First-principles data

Compound & Space group & System & Theory & Remark & Result \\
\hline
tetragonal Al4Cu5Hf & P4/mmm & - & optB88-vdW & doubtful: it includes the strain energy of another functional's geometry & ΔEf -0.18 eV/atom \\
orthorhombic NiGe & Pnma & dilute Ag solute & r2SCAN & it replaces Ge; with a chemical potential of -0.23 eV for the replaced atom & solution energy relative to the elemental solute 1.09 eV \\